DFT results

We ran PBEsol on pyrite-type TiO2 [Pa-3, cubic] and found that its unit cell volume (12 atoms) is 113.7 Å³ and its volume per atom is 9.472 Å³.
We ran r2SCAN on SrPdCd2 [Cmcm] and found that its volume of the unit cell is 385.1 Å³ and its number of formula units Z is 4.
When Sc2Rh [I4/mmm] is calculated with r2SCAN, the volume of the conventional unit cell is 116.2 Å³ and the number of formula units Z is 2.
When monoclinic Zr2ZnAs [P2_1/m, monoclinic] is calculated with r2SCAN, the unit-cell volume is 148.7 Å³ and the number of formula units Z is 2.
We ran PET-OMat-S (machine-learned potential) on tetragonal SrLa2Cu [P4mm, tetragonal] and found that its conventional cell volume is 132.4 Å³, its number of formula units Z is 1 and its volume per atom is 33.09 Å³.
When rhombohedral ordered Ba2Si0.5Ge0.5 [R-3m, rhombohedral] is calculated with r2SCAN, the cell volume V (hexagonal axes, 18 atoms) is 770.0 Å³.
We ran r2SCAN on trigonal Mn5Ni2GaSn [P3m1, trigonal] and found that its volume of the conventional unit cell is 126.5 Å³, its number of formula units Z is 1 and its volume per atom is 14.05 Å³.
We ran PET-OMat-S (machine-learned potential) on orthorhombic Co4Pt2Ni2Al3Si [Fmm2, orthorhombic] and found that its volume of the conventional unit cell is 674.7 Å³ and its number of atoms in the cell is 48.
When cubic LaPtCdCu [F-43m, cubic] is calculated with PBE, the cell volume is 339.7 Å³ and the number of formula units Z is 4.
We ran PBE on monoclinic ordered Sn0.5Ge0.5Te0.75Se0.25 [Cm, monoclinic] and found that its conventional cell volume (16 atoms) is 484.2 Å³.
When tetragonal RuIrCuAg [P4mm, tetragonal] is calculated with PBE, the unit-cell volume is 58.23 Å³ and the number of atoms in the cell is 4.
When tetragonal Zr3TiLi4 [I4mm, tetragonal] is calculated with PET-OMat-S (machine-learned potential), the unit cell volume is 338.1 Å³ and the number of formula units Z is 2.
When Co10Pt5Ni [Pm] is calculated with PET-OMat-S (machine-learned potential), the unit cell volume is 200.1 Å³ and the number of formula units Z is 1.
When tetragonal Mg3Zn [I4/mmm, tetragonal] is calculated with r2SCAN, the volume of the conventional unit cell is 159.4 Å³ and the number of formula units Z is 2.
When monoclinic BaZnP [C2/m, monoclinic] is calculated with PBEsol, the unit cell volume (12 atoms) is 315.8 Å³ and the volume per atom is 26.32 Å³.
We ran SevenNet-l3i5 (machine-learned potential) on tetragonal Al3Ti2N3O4 [I-4m2, tetragonal] and found that its volume of the unit cell (Z = 2) is 266.1 Å³.
When orthorhombic Fe4Co3Pt2 [Imm2, orthorhombic] is calculated with EAM (force field), the unit cell volume is 211.5 Å³ and the number of formula units Z is 2.
When tetragonal LaNi2P2 [I4/mmm, tetragonal] is calculated with SCAN, the unit cell volume (Z = 2) is 153.1 Å³ and the volume per atom is 15.31 Å³.
When monoclinic Ti4Ta3GaAlC6 [P2/m, monoclinic] is calculated with r2SCAN, the unit-cell volume is 356.4 Å³ and the number of atoms in the cell is 30.
We ran r2SCAN on triclinic K2Ba4W2O11 [P1, triclinic] and found that its conventional cell volume (Z = 1) is 331.6 Å³.
When tetragonal Ti2Cu3 [P4/nmm, tetragonal] is calculated with EAM (force field) (remark: doubtful: it relaxed to a cell whose proportions differ from the given one's by over 8%), the unit cell volume is 142.7 Å³ and the number of atoms in the cell is 10.
When EuNi3N3 [Pmm2] is calculated with r2SCAN, the cell volume (Z = 7) is 766.9 Å³.
We ran r2SCAN on orthorhombic SrSc2O4 [Cmcm, orthorhombic] and found that its cell volume (28 atoms) is 352.0 Å³.
We ran PBEsol on rhombohedral Ba2SrPt3Sb3 [R32, rhombohedral] and found that its volume of the unit cell (hexagonal axes) is 756.7 Å³, its number of formula units Z is 3 and its volume per atom is 28.03 Å³.